First-principles data

## MnAgCuCa2O2S2 (I-4m2)
PBEsol results
unit-cell volume (18 atoms): 265.7 Å³
volume per atom: 14.76 Å³

## Ga2InY6 (Immm)
r2SCAN results
volume of the conventional unit cell (36 atoms): 999.4 Å³

## anatase-type tin dioxide (I41/amd)
PBEsol results
conventional cell volume (12 atoms): 165.4 Å³

## AlCo4SiO8 (F-43m)
PET-OMat-S (machine-learned potential) results
unit cell volume: 558.0 Å³
number of atoms in the cell: 56

## CsInSe2 (C2/c)
r2SCAN results
unit cell volume: 616.3 Å³
number of atoms in the cell: 16
volume per atom: 38.52 Å³

## MgSiN2 (magnesium silicon nitride) (Cm)
SevenNet-l3i5+D3(BJ) (machine-learned potential) results
unit cell volume (16 atoms): 170.4 Å³
volume per atom: 10.65 Å³

## double perovskite cesium silver antimony bromide
LDA results
unit cell volume (40 atoms): 1297 Å³

## Bi2Sc3S (Immm)
HSE06 results
unit cell volume (Z = 2): 284.4 Å³

## SnPb2SSe2 (P-3m1)
vdW-DF2 results
unit cell volume: 189.1 Å³
number of atoms in the cell: 6

## Sc2SeS (R3m)
r2SCAN results
volume of the unit cell (hexagonal axes): 228.1 Å³
number of atoms in the cell: 12

## Ni7Ge3Si (P-6m2)
PBEsol results
unit cell volume: 129.3 Å³
number of formula units Z: 1
volume per atom: 11.76 Å³

## PdIr3Ge4 (Pm)
PBE results
volume of the unit cell (Z = 1): 129.0 Å³